Within PBEsol, FeOsBaO6 (space group P-31m, no. 162) is found to have a spin polarization near the Fermi level of -24.01 % and a maximum site-projected spin moment of 2.155 μ_B.
Ni4Se (space group I-42m, no. 121) (with the lattice vectors of Pd4Se) was studied in PBEsol, where its spin polarization near the Fermi level equals -44.97 % and its maximum site-projected spin moment equals 0.397 μ_B.
Ru2CeKO6 (space group P4/mmm, no. 123) was studied in LAK, where its spin polarization near the Fermi level equals 35.49 %.
Ir7Fe (space group Fm-3m, no. 225) (at 20 GPa) was studied in PBEsol (remark: not the ground state), where its spin polarization near the Fermi level equals 5.32 % and its maximum site-projected spin moment equals 0.861 μ_B.